PBEsol run on Al2BAs3 [P3m1], [1-100]–[0001] shear strain: +1.2% finished: lowest zone-center optical phonon frequency (negative if imaginary) = 60.91 cm-1, mean phonon thermal conductivity κph at a temperature of 300 K = 28.84 W/mK, lattice thermal conductivity perpendicular to the c axis at room temperature = 31.11 W/mK, lattice contribution to the c-axis thermal conductivity at room temperature = 24.30 W/mK, average κL at room temperature (isotopically pure) = 29.01 W/mK